Computed values

crystal & space group & functional & electronic heat capacity coefficient γ [mJ/(mol K²)] \\
\hline
ScCoPdAl & F4̄3m, No. 216 & PBEsol+DMFT & 10.004 \\